First-principles data

crystal; space group; theory; result
tetragonal Co-Ni-Rh compound Co4Ni4Rh; I4/mmm; DFT-r2SCAN; "energy above hull 28 meV/atom; cohesive energy 4.77 eV/atom; states at Fermi level 0.95 per eV per atom; unenhanced Sommerfeld coefficient 20.07 mJ/(mol K²); density 9.57 g/cm³"
hexagonal hafnium zirconium boride (HfZr2B6); P6/mmm; DFT-r2SCAN; "energy above hull 1 meV/atom; cohesive energy 7.16 eV/atom; states at Fermi level 0.08 per eV per atom; unenhanced Sommerfeld coefficient 1.80 mJ/(mol K²); density 7.74 g/cm³; formation energy with spin-orbit coupling -1.064 eV/atom"